First-principles data

* orthorhombic PbCrO(BO₃) (Pnma): HSE06 Young's modulus E from the HSE06 hybrid functional 125 GPa, shear modulus (HSE06) 50 GPa, B_0 83.7 GPa